{"compound": "ML ZrNCl in contact with NbSe₂", "method": "r2SCAN+rVV10", "unrelaxed interfacial cleavage energy [J/m^2]": 0.235, "interface distance d [Å]": 3.374, "WF of the contact [eV]": 5.778, "change in vacuum level upon adsorption of the 2D material [eV]": -0.138}
{"compound": "Ti2Pt2S6TeSe", "space_group": "Cm", "method": "r2SCAN+D3(BJ)", "remark": "doubtful: the gap is so narrow that the bands may be inverted", "hole conductivity effective mass (directional harmonic mean) [m₀]": 0.682}
{"compound": "Hf4PdGa3", "space_group": "Pmm2", "method": "r2SCAN", "V_zz at the Pd nucleus [×10²¹ V/m²]": -6.35, "palladium electric field gradient (EFG) asymmetry parameter": 0.89, "Pd quadrupolar coupling magnitude [MHz]": 101, "Pd NQR frequency ν_NQR (highest line) [MHz]": 27.3}
{"compound": "Ba₃Mn₂ZrO₉", "space_group": "No. 194", "method": "r2SCAN+U", "ΔE_f [eV per atom]": -2.9}
{"compound": "BaRu(BO₃)₂", "space_group": "No. 167", "method": "r2SCAN", "average spin moment per Ru atom including induced moments [Bohr magnetons]": 2}
{"compound": "Ge7Si9", "space_group": "Pm", "system": "holes", "method": "r2SCAN + spin-orbit coupling", "remark": "The undoped crystal's own electrons and holes change the coefficient by 10 μV/K or more up to 10¹⁸ per cm³ at 600 K and up to 10¹⁹ at 900 K, and the second set's often at heavier doping and lower temperature too. Those values hang on the gap, and on giving electrons and holes the same relaxation time. r2SCAN usually makes a gap too narrow. HSE06 gives these bands a gap of 0.95 eV", "S at carrier concentration 1e+18 cm⁻³ and T = 600 K [uV/K]": 529, "S at carrier concentration 1e+19 cm⁻³ and T = 600 K [uV/K]": 349, "S at carrier concentration 1e+20 cm⁻³ and T = 600 K [uV/K]": 175, "S at carrier concentration 1e+21 cm⁻³ and T = 600 K [uV/K]": 56}
{"compound": "C10H12O4N2", "space_group": "P-1", "method": "r2SCAN+rVV10", "elastic stiffness constant C45 [GPa]": -2.9, "elastic stiffness constant C46 [GPa]": 7.5, "elastic stiffness constant C56 [GPa]": -0.4}
{"compound": "HgSe₂", "space_group": "No. 152", "method": "HSE06", "theoretical direct band gap [eV]": 1.71}
{"compound": "Ba(BF₄)₂", "space_group": "No. 12", "method": "r2SCAN", "static dielectric constant": 7}
{"compound": "K₂OsCOBr₅", "space_group": "No. 62", "method": "r2SCAN+rVV10", "convex hull distance ΔE_hull [meV atom⁻¹]": 0.0, "cohesive energy of the solid [eV per atom]": 3.95, "ρ_calc [g/cm3]": 4.31, "ΔH_f (incl. SOC) [eV per atom]": -1.109}
{"compound": "Mg2RuAl3", "space_group": "P63/mmc", "method": "r2SCAN", "Ru 4d projected DOS at the Fermi level (states/eV per Ru atom)": 1.09, "Al 3p projected DOS at the Fermi level (states/eV per Al atom)": 0.56}
{"compound": "Mg₇Si₈O₂₂(O₂)", "space_group": "No. 12", "system": "holes", "method": "HSE06 + spin-orbit coupling", "remark": "The holes are so heavy that they may hop rather than move in bands, which the calculation assumes", "maximum power factor divided by relaxation time at 300 K [×10¹⁰ W/(m K² s)]": 0.18, "maximum power factor divided by relaxation time at 600 K [×10¹⁰ W/(m K² s)]": 0.093, "maximum power factor divided by relaxation time at 900 K [×10¹⁰ W/(m K² s)]": 0.063}
{"compound": "FeGa₃ (111) surface", "space_group": "No. 136", "system": "no spin", "method": "r2SCAN", "WF [eV]": 4.3}
{"compound": "sulvanite Cu₃VS₄", "space_group": "No. 215", "method": "r2SCAN", "ΔE_f [eV per atom]": -0.7}
{"compound": "NaPbRhH₆", "space_group": "No. 216", "method": "PBEsol", "hole conductivity effective mass (directional harmonic mean) [m₀]": 0.961}
{"compound": "AlSe₂O₅F", "space_group": "No. 13", "method": "HSE06", "theoretical band gap [eV]": 5.9}